crystal, space group, system, theory, result
LaAg8Se6, R-3, -, r2SCAN meta-GGA, product of resistivity and electron mean free path along the least favourable axis 44.5 ×10⁻¹⁶ Ω m²
C8H8CuN2O6, P2_1/c, -, r2SCAN+rVV10, energy above the hull (EAH) 252 meV/atom; cohesion energy 4.91 eV/atom; ρ_calc 1.99 g/cc
SrSeO4, P21/c, on the r2SCAN structure, DD-RSH-CAM with spin-orbit coupling, theoretical direct band gap 8.68 eV
Ta7Ru6B8, P6/m, "B vacancy diffusion, path: the easiest that leads in all three directions", r2SCAN on a learned potential's paths, 3D percolation barrier for hops only between the migrating ion's own lattice sites 4.44 eV
Al2MoTe4, Cmcm, -, r2SCAN+rVV10, ρ_calc 4.42 g/cc; energy relative to competing phases 65 meV/atom; cohesion energy 3.75 eV/atom; DOS at the Fermi level 0.20 per eV per atom
MgAu2ZnSn, P3m1, -, HSE06 hybrid DFT, lowest ω_opt(Γ) (< 0 if imaginary) 43.13 cm-1
CaFeC, P4/nmm, -, r2SCAN+rVV10, ΔEf 0.00 eV/atom
SrAg3Au, Cmcm, -, r2SCAN meta-GGA, mean Bader effective charge QB of Sr 1.44 e; mean Bader effective charge QB of Ag -0.19 e; mean Bader effective charge QB of Au -0.87 e
Rb4Pa3UO12, Im-3m, -, r2SCAN meta-GGA, principal component of the electric field gradient at the rubidium site -0.68 ×10²¹ V/m²; Rb-site field-gradient asymmetry parameter 0.00; abs(CQ) for Rb 2.18 MHz; highest zero-field quadrupole resonance frequency of the Rb nuclei 1.09 MHz; principal component of the electric field gradient at the uranium site 0.00 ×10²¹ V/m²
C7H5FeNO5, P2_1/c, -, r2SCAN+rVV10, "mh* at 16° from [10−1] 9.7 mₑ; mh* at 18° from [101] 24 mₑ; b-axis hole mass mh,b 43 mₑ"
(100)-oriented Ce2Pd2Pb surface, P4/mbm, slab thickness = 11.7 Å, HSEsol, work function φ 2.82 eV
HfZrTiNi3PdAs4, Pm, -, r2SCAN meta-GGA, density of states at the Fermi level with spin-orbit coupling 0.18 per eV per atom